Compound & Space group & Theory & Remark & c-axis length [Å] \\
\hline
AuLiNaF$_6$ & P$\bar{3}$1c & r2SCAN & doubtful: two programs disagree under PBEsol & 9.688 \\